cerium gold germanide (CeAu2Ge2) (C2/m, no. 12) by DFT-r2SCAN → sizes of spin moments (with spin-orbit coupling, Ce) 1.03 μB
RbMnBi (P4/nmm) by r2SCAN+rVV10 → sizes of spin moments (with spin-orbit coupling, Mn) 4.37 μB
Pu(SeO3)2 (P21/c) by r2SCAN+U → sizes of spin moments (with spin-orbit coupling, Pu) 3.41 μB, net spin moment (with spin-orbit coupling) 3.85 μB per formula unit
L12 PtNi3 by DFT-r2SCAN → sizes of spin moments (with spin-orbit coupling, Ni) 0.89 μB, sizes of spin moments (with spin-orbit coupling, Pt) 0.36 μB, net spin moment (with spin-orbit coupling) 2.82 μB per formula unit
CsPu2Cl11 (Ibam) by r2SCAN+U → sizes of spin moments (with spin-orbit coupling, Pu) 3.05 μB
pyrochlore Ir2Eu2O7 by DFT-r2SCAN → sizes of spin moments (with spin-orbit coupling, Eu) 6.04 μB, net spin moment (with spin-orbit coupling) 12.92 μB per formula unit
strontium manganese tantalum nitride (SrMnTa2N4) (Cmcm, no. 63) by DFT-r2SCAN → sizes of spin moments (with spin-orbit coupling, Mn) 2.60 μB
RbNpO2(CO3) (Pmn21) by DFT-r2SCAN → sizes of spin moments (with spin-orbit coupling, Np) 1.50 μB, net spin moment (with spin-orbit coupling) 1.93 μB per formula unit
CsSr2UO5 (Immm) by r2SCAN+U → sizes of spin moments (with spin-orbit coupling, U) 0.84 μB
CrSbBr6 (C2, no. 5) by r2SCAN+U+rVV10 → sizes of spin moments (with spin-orbit coupling, Cr) 2.89 μB
RbK2HgF6 (P21/c) by DFT-r2SCAN → sizes of spin moments (with spin-orbit coupling, Hg) 0.34 μB
Cs4AmF10 (C2/m) by DFT-r2SCAN → sizes of spin moments (with spin-orbit coupling, Am) 3.59 μB, net spin moment (with spin-orbit coupling) 2.83 μB per formula unit
lead manganese fluoride (PbMnF4) (C2/c, no. 15) by r2SCAN+U → sizes of spin moments (with spin-orbit coupling, Mn) 4.24 μB
rubidium cerium tantalum oxide (RbCeTa2O7) (P4/mmm, no. 123) by r2SCAN+U → sizes of spin moments (with spin-orbit coupling, Ce) 0.95 μB
Y5FeAu2 intermetallic (Pbam, no. 55) by DFT-r2SCAN → sizes of spin moments (with spin-orbit coupling, Fe) 1.28 μB
Na2Sr3US6 (C2/m) by r2SCAN+rVV10 → sizes of spin moments (with spin-orbit coupling, U) 1.80 μB